Calculated properties

With r2SCAN, we obtain for D019 Co₃Ti a minimum Co–Co interatomic distance of 2.44 angstrom and a shortest Ti–Co distance of 2.52 angstrom.
Calculations on RuV₃Zr₂ (space group R3̄m) with r2SCAN yield a shortest V–Ru distance of 2.56 angstrom and a shortest Zr–V distance of 2.99 angstrom.
With r2SCAN+rVV10, we obtain for AsBaBiCdSr (space group Cmc2₁) a shortest Cd–As distance of 2.76 angstrom, a shortest Sr–As distance of 3.05 angstrom, a shortest Cd–Bi distance of 3.06 angstrom and a shortest Ba–As distance of 3.23 angstrom.
Calculations on Ba₃InSr₆ (space group P2₁/m) with r2SCAN yield a shortest Sr–In distance of 3.45 angstrom, a shortest Ba–Sr distance of 3.96 angstrom and a minimum Ba–Ba interatomic distance of 4.05 angstrom.
With r2SCAN, we obtain for Cr₂GaS₈Ti₂ (space group Imm2) a shortest Ga–S distance of 2.29 angstrom, a shortest Ti–S distance of 2.31 angstrom and a shortest Cr–S distance of 2.38 angstrom.
Calculations on MnPu₂Te₆Tl₃ (space group C2/m) with r2SCAN+rVV10 yield a shortest Mn–Te distance of 2.91 angstrom, a shortest Pu–Te distance of 3.09 angstrom and a shortest Tl–Te distance of 3.38 angstrom.
Calculations on Cr₄GaMnS₈ (space group F4̄3m) with r2SCAN yield a shortest Ga–S distance of 2.34 angstrom, a shortest Mn–S distance of 2.36 angstrom and a shortest Cr–S distance of 2.39 angstrom.
Calculations on CoCs₂S₂ (space group Ibam) with r2SCAN+rVV10 yield a shortest Co–S distance of 2.33 angstrom and a shortest Cs–S distance of 3.45 angstrom.
With r2SCAN+rVV10, we obtain for C6H8AuCl5N4 (space group C2/c) a shortest N–H distance of 1.03 angstrom, a shortest C–H distance of 1.08 angstrom, a minimum C–C interatomic distance of 1.39 angstrom, a shortest H–Cl distance of 2.10 angstrom and a shortest Au–Cl distance of 2.31 angstrom.
With r2SCAN+rVV10, we obtain for Br₃Cl₄Pb₂Rb₃ (space group Imm2) a shortest Pb–Cl distance of 2.76 angstrom, a shortest Pb–Br distance of 2.94 angstrom, a shortest Rb–Cl distance of 3.16 angstrom and a shortest Rb–Br distance of 3.49 angstrom.
Calculations on Al₂Cu₂GaSr (space group Cmcm) with r2SCAN yield a shortest Cu–Al distance of 2.47 angstrom, a shortest Cu–Ga distance of 2.57 angstrom and a shortest Sr–Al distance of 3.28 angstrom.
Calculations on MgHg2Te3 (space group Cmc21) with r2SCAN+rVV10 yield a shortest Mg–Te distance of 2.78 angstrom and a shortest Hg–Te distance of 2.82 angstrom.
Calculations on Ag₂SnTe₃ (space group Cc) with r2SCAN+rVV10 yield a shortest Ag–Te distance of 2.74 angstrom and a shortest Sn–Te distance of 2.74 angstrom.
Calculations on Ba4CaMg5 (space group P4/mmm) with r2SCAN yield a minimum Mg–Mg interatomic distance of 3.43 angstrom, a shortest Ca–Mg distance of 3.48 angstrom and a shortest Ba–Mg distance of 3.77 angstrom.
With r2SCAN, we obtain for Ir₂MoRh (space group Amm2) a shortest Rh–Ir distance of 2.69 angstrom, a minimum Ir–Ir interatomic distance of 2.70 angstrom, a shortest Mo–Ir distance of 2.70 angstrom and a shortest Mo–Rh distance of 2.70 angstrom.
With r2SCAN, we obtain for FeMnP₂ (space group Pmc2₁) a shortest Fe–P distance of 2.21 angstrom and a shortest Mn–P distance of 2.28 angstrom.
With r2SCAN, we obtain for As₃SSc₆Se₂ (space group C2/m) a shortest Sc–As distance of 2.66 angstrom, a shortest Sc–S distance of 2.69 angstrom and a shortest Sc–Se distance of 2.77 angstrom.
Calculations on Al₃IrZr₃ (space group Cmcm) with r2SCAN yield a shortest Ir–Al distance of 2.46 angstrom, a minimum Al–Al interatomic distance of 2.56 angstrom and a shortest Zr–Al distance of 2.84 angstrom.
With r2SCAN+rVV10, we obtain for AgTeCl6 (space group C2/m) a shortest Te–Cl distance of 2.48 angstrom and a shortest Ag–Cl distance of 2.55 angstrom.
With r2SCAN+rVV10, we obtain for Br₄CsGa (space group Pnma) a shortest Ga–Br distance of 2.32 angstrom and a shortest Cs–Br distance of 3.66 angstrom.
Calculations on Al₃Hf₂Ru (space group R3̄m) with r2SCAN yield a shortest Ru–Al distance of 2.60 angstrom and a shortest Hf–Al distance of 3.01 angstrom.
Calculations on CInRuSc₂ (space group P4/mmm) with r2SCAN yield a shortest Ru–C distance of 1.98 angstrom, a shortest Sc–C distance of 2.29 angstrom and a shortest Sc–In distance of 3.03 angstrom.
Calculations on LaCm2N3 (space group C2/m) with r2SCAN yield a dNN(Cm–N) of 2.50 angstrom and a shortest La–N distance of 2.61 angstrom.
With r2SCAN+rVV10, we obtain for Al₂H₈Mg (space group P3̄m1) a shortest Al–H distance of 1.60 angstrom and a shortest Mg–H distance of 1.88 angstrom.